First-principles data

When NaPaTiO5 (sodium protactinium titanium oxide) (C2/c) is calculated with r2SCAN, the hole effective mass along the c axis is 0.89 m_e and the effective hole mass parallel to b is 12 m_e.

We ran r2SCAN+U on TlFeW2O8 (thallium iron tungsten oxide) (P-3m1) and found that its hole effective mass in the ab plane is 9.7 m_e and its hole effective mass along the c axis is 2.3 m_e.

When Tl4CeSe4 (C2/m) is calculated with r2SCAN+rVV10, the effective hole mass parallel to b is 0.60 m_e, the m* of holes at 2° from the a-axis is 1.1 m_e and the hole mass 2° off the ab-plane normal is 9.4 m_e.

We ran r2SCAN+rVV10 on Hg3OCl2 (P-1) and found that its hole effective mass at 10° from [011] is 1.3 m_e, its effective mass of holes at 22° to the ac-plane normal is 1.9 m_e and its m* of holes at 12° from the a-axis is 7.6 m_e.

When RbAmI6 (rubidium americium iodide) (P-1) is calculated with r2SCAN+rVV10, the hole effective mass at 6° from [011] is 0.66 m_e, the hole effective mass at 7° from [1−11] is 1.3 m_e and the mh at 24° to the (100) plane normal is 5.8 m_e.

We ran r2SCAN+U on CuMn5(PO4)4 (P21) and found that its hole effective mass along [100] is 2.9 m_e, its effective hole mass parallel to b is 4.3 m_e and its hole effective mass perpendicular to the ab plane is 39 m_e.

We ran r2SCAN+rVV10 on Br2 Cl1 Cs1 Sr1 (P4/mbm) and found that its hole effective mass in the ab plane is 4.0 m_e and its hole effective mass along the c axis is 4.2 m_e.

We ran r2SCAN+rVV10 on C15H9Cl2NO3 (P-1) and found that its hole effective mass at 5° from [110] is 3.1 m_e, its hole effective mass at 27° from [1−10] is 9.1 m_e and its hole effective mass mh* at 17° from [001] is 14 m_e.

We ran r2SCAN+rVV10 on LaAgI4 (lanthanum silver iodide) (C2/m) and found that its effective hole mass parallel to b is 0.47 m_e, its m* of holes at 10° from the a-axis is 1.7 m_e and its hole mass 10° off the ab-plane normal is 5.2 m_e.

When AgAlSnSe4 (silver aluminum tin selenide) (Imma) is calculated with r2SCAN, the hole effective mass along the c axis is 0.55 m_e, the hole effective mass along [100] is 0.58 m_e and the effective hole mass parallel to b is 0.74 m_e.

When CsLi3Np2S6 (cesium lithium neptunium sulfide) (C2/m) is calculated with r2SCAN+rVV10, the effective hole mass parallel to b is 0.84 m_e, the hole effective mass along [100] is 4.6 m_e and the hole effective mass perpendicular to the ab plane is 47 m_e.

When Bi1 Cl12 Cs4 Sb1 (I4_1/amd) is calculated with r2SCAN+rVV10, the hole effective mass in the ab plane is 3.2 m_e and the hole effective mass along the c axis is 1.4 m_e.